r2SCAN+rVV10 gives LiAgGa2Te4 in I-42m a total magnetic moment per atom of 0.00 μ_B/atom.
r²SCAN gives UCr6P4 in P-6m2 a total magnetic moment per atom of 0.00 μ_B/atom.
r2SCAN+rVV10 gives BiSi2O4 in R32 a total magnetic moment per atom of 0.00 μ_B/atom.
r²SCAN gives LiLa(CO3)2 in C2/c a total magnetic moment per atom of 0.00 μ_B/atom.
r2SCAN+U gives K2ScPuO6 in Fm-3m a total magnetic moment per atom of 0.00 μ_B/atom.
HISS gives VWSe2Te2 in P3m1 a total magnetic moment per atom of 0.22 μ_B/atom.
r2SCANh predicts that Ag2MgSiTe4 in I-4 has a total magnetic moment per atom of 0.00 μ_B/atom.
r2SCAN+rVV10 gives Cs4AcU3Se8 in R-3m a total magnetic moment per atom of 0.56 μ_B/atom.